Computed values

Within r2SCAN meta-GGA, Ca2 P7 Pd12 (space group P3̄) is found to have a reflectivity for light of wavelength 450 nm of 42 %, a reflectivity for light of wavelength 550 nm of 51 %, a reflectivity for light of wavelength 633 nm of 54 % and a reflectivity for light of wavelength 650 nm of 54 %.
Within r2SCAN+rVV10, Cs1 Ir1 P1 (space group P4/nmm) is found to have a reflectivity for light of wavelength 450 nm of 36 %, a reflectivity for light of wavelength 550 nm of 25 %, a reflectivity for light of wavelength 633 nm of 25 % and a reflectivity for light of wavelength 650 nm of 26 %.
Within r2SCAN meta-GGA, Ba1 Rh1 (space group Pnma) is found to have a reflectivity for light of wavelength 450 nm of 48 %, a reflectivity for light of wavelength 550 nm of 52 %, a reflectivity for light of wavelength 633 nm of 52 % and a reflectivity for light of wavelength 650 nm of 52 %.
Within r2SCAN meta-GGA, Y2FeCo3Si4 (space group P-4m2) is found to have a reflectivity for light of wavelength 450 nm of 39 %, a reflectivity for light of wavelength 550 nm of 39 %, a reflectivity for light of wavelength 633 nm of 47 % and a reflectivity for light of wavelength 650 nm of 49 %.
Within r2SCAN meta-GGA, Ag8 Al4 La1 (space group I4/mmm) is found to have a reflectivity for light of wavelength 450 nm of 56 %, a reflectivity for light of wavelength 550 nm of 61 %, a reflectivity for light of wavelength 633 nm of 65 % and a reflectivity for light of wavelength 650 nm of 66 %.
Within r2SCAN meta-GGA, Mg3Ni2Cu (space group Cmmm) is found to have a reflectivity for light of wavelength 450 nm of 62 %, a reflectivity for light of wavelength 550 nm of 56 %, a reflectivity for light of wavelength 633 nm of 57 % and a reflectivity for light of wavelength 650 nm of 58 %.
DyNi4Cd (space group F-43m) was studied in r2SCAN meta-GGA, where its reflectivity for light of wavelength 450 nm equals 45 %, its reflectivity for light of wavelength 550 nm equals 61 %, its reflectivity for light of wavelength 633 nm equals 67 % and its reflectivity for light of wavelength 650 nm equals 67 %.
AgTi4S8 (space group R-3m) was studied in r2SCAN meta-GGA, where its reflectivity for light of wavelength 450 nm equals 24 %, its reflectivity for light of wavelength 550 nm equals 33 %, its reflectivity for light of wavelength 633 nm equals 36 % and its reflectivity for light of wavelength 650 nm equals 36 %.
Ru1 Si1 Tb1 (space group Pnma) was studied in r2SCAN meta-GGA, where its reflectivity for light of wavelength 450 nm equals 46 %, its reflectivity for light of wavelength 550 nm equals 45 %, its reflectivity for light of wavelength 633 nm equals 50 % and its reflectivity for light of wavelength 650 nm equals 51 %.
Within r2SCAN meta-GGA, Pd6In2Bi (space group P-62m) is found to have a reflectivity for light of wavelength 450 nm of 51 %, a reflectivity for light of wavelength 550 nm of 60 %, a reflectivity for light of wavelength 633 nm of 61 % and a reflectivity for light of wavelength 650 nm of 61 %.
Within r2SCAN meta-GGA, Au4 In1 Zr5 (space group P4/mmm) is found to have a reflectivity for light of wavelength 450 nm of 43 %, a reflectivity for light of wavelength 550 nm of 47 %, a reflectivity for light of wavelength 633 nm of 53 % and a reflectivity for light of wavelength 650 nm of 54 %.
Cu3 Pd1 Sc4 (space group P4/mmm) was studied in r2SCAN meta-GGA, where its reflectivity for light of wavelength 450 nm equals 27 %, its reflectivity for light of wavelength 550 nm equals 39 %, its reflectivity for light of wavelength 633 nm equals 50 % and its reflectivity for light of wavelength 650 nm equals 52 %.